We ran r2SCAN+rVV10 on ordered ZrTe0.5S1.5 (C2/m) and found that its field gradient Vzz (Te) is 7.21 ×10²¹ V/m² and its field gradient's asymmetry (Te) is 0.58.
When Ni2Fe3P6TeO24 (R3) is calculated with r2SCAN+U, the field gradient Vzz (Te) is -7.25 ×10²¹ V/m² and the field gradient's asymmetry (Te) is 0.00.
We ran r2SCAN on KNa3Cu2As2 (Pm) and found that its field gradient Vzz (K) is -1.57 ×10²¹ V/m², its field gradient's asymmetry (K) is 0.04, its quadrupole coupling size (K) is 2.29 MHz, its highest NQR line (K) is 1.15 MHz, its field gradient Vzz (Cu) is -8.57 ×10²¹ V/m² and its field gradient's asymmetry (Cu) is 0.22.
We ran r2SCAN+rVV10 on RuOF2 (Pca21) and found that its field gradient Vzz (Ru) is 9.06 ×10²¹ V/m², its field gradient's asymmetry (Ru) is 0.27, its quadrupole coupling size (Ru) is 101 MHz, its highest NQR line (Ru) is 29.8 MHz, its field gradient Vzz (O) is -6.64 ×10²¹ V/m² and its field gradient's asymmetry (O) is 0.46.
When YPdAg (Cmcm) is calculated with r2SCAN, the field gradient Vzz (Y) is -2.14 ×10²¹ V/m², the field gradient's asymmetry (Y) is 0.37, the field gradient Vzz (Pd) is -7.25 ×10²¹ V/m², the field gradient's asymmetry (Pd) is 0.07, the quadrupole coupling size (Pd) is 116 MHz and the highest NQR line (Pd) is 34.7 MHz.
When C6H26As2Mn3N8S6 (P-1) is calculated with r2SCAN+rVV10, the field gradient Vzz (As) is -19.1 ×10²¹ V/m², the field gradient's asymmetry (As) is 0.04, the quadrupole coupling size (As) is 144 MHz and the highest NQR line (As) is 71.9 MHz.
We ran r2SCAN+rVV10 on InTeAt (P21/c) and found that its field gradient Vzz (In) is 3.85 ×10²¹ V/m², its field gradient's asymmetry (In) is 0.83, its quadrupole coupling size (In) is 71.8 MHz, its highest NQR line (In) is 11.3 MHz, its field gradient Vzz (Te) is -16.0 ×10²¹ V/m² and its field gradient's asymmetry (Te) is 0.61.
When Hf2ZrNi4Bi2Sb2 (I-42m) is calculated with r2SCAN, the field gradient Vzz (Bi) is -23.5 ×10²¹ V/m², the field gradient's asymmetry (Bi) is 0.09, the quadrupole coupling size (Bi) is 240 MHz, the highest NQR line (Bi) is 40.0 MHz, the field gradient Vzz (Sb) is 6.67 ×10²¹ V/m² and the field gradient's asymmetry (Sb) is 0.02.
We ran r2SCAN on CaPd4Au8 (I4/mmm) and found that its field gradient Vzz (Ca) is 1.32 ×10²¹ V/m², its field gradient's asymmetry (Ca) is 0.00, its quadrupole coupling size (Ca) is 1.30 MHz, its highest NQR line (Ca) is 0.279 MHz, its field gradient Vzz (Pd) is -4.42 ×10²¹ V/m² and its field gradient's asymmetry (Pd) is 0.53.
We ran r2SCAN+U on Li6NpO6 (R-3m) and found that its field gradient Vzz (Li) is 0.147 ×10²¹ V/m², its field gradient's asymmetry (Li) is 0.04, its quadrupole coupling size (Li) is 0.142 MHz, its highest NQR line (Li) is 0.071 MHz, its field gradient Vzz (O) is 2.39 ×10²¹ V/m² and its field gradient's asymmetry (O) is 0.35.
We ran r2SCAN+rVV10 on NaCd2GaTe4 (I-42m) and found that its field gradient Vzz (Ga) is 0.158 ×10²¹ V/m², its field gradient's asymmetry (Ga) is 0.00, its quadrupole coupling size (Ga) is 0.653 MHz, its highest NQR line (Ga) is 0.326 MHz, its field gradient Vzz (Te) is -31.4 ×10²¹ V/m² and its field gradient's asymmetry (Te) is 0.58.
We ran r2SCAN+rVV10 on C11H9BrN2O2 (P-1) and found that its field gradient Vzz (Br) is 72.2 ×10²¹ V/m², its field gradient's asymmetry (Br) is 0.06, its quadrupole coupling size (Br) is 539 MHz and its highest NQR line (Br) is 270 MHz.
When SrEu2NpO6 (C2/m) is calculated with r2SCAN+U, the field gradient Vzz (Sr) is 10.7 ×10²¹ V/m², the field gradient's asymmetry (Sr) is 0.73, the quadrupole coupling size (Sr) is 79.0 MHz and the highest NQR line (Sr) is 12.6 MHz.
When BaTiTe3 (P63/mmc) is calculated with r2SCAN+rVV10, the field gradient Vzz (Ba) is 2.22 ×10²¹ V/m², the field gradient's asymmetry (Ba) is 0.00, the quadrupole coupling size (Ba) is 12.7 MHz, the highest NQR line (Ba) is 6.33 MHz, the field gradient Vzz (Ti) is -2.86 ×10²¹ V/m² and the field gradient's asymmetry (Ti) is 0.00.
When KCr(C2O4)2·2H2O (C2/m) is calculated with r2SCAN+U, the field gradient Vzz (K) is 1.50 ×10²¹ V/m², the field gradient's asymmetry (K) is 0.04, the quadrupole coupling size (K) is 2.19 MHz, the highest NQR line (K) is 1.10 MHz, the field gradient Vzz (Cr) is -2.30 ×10²¹ V/m² and the field gradient's asymmetry (Cr) is 0.25.
We ran r2SCAN on Zr6RuSe2 (P-62m) and found that its field gradient Vzz (Ru) is 16.3 ×10²¹ V/m², its field gradient's asymmetry (Ru) is 0.00, its quadrupole coupling size (Ru) is 182 MHz, its highest NQR line (Ru) is 54.5 MHz, its field gradient Vzz (Se) is -6.15 ×10²¹ V/m² and its field gradient's asymmetry (Se) is 0.00.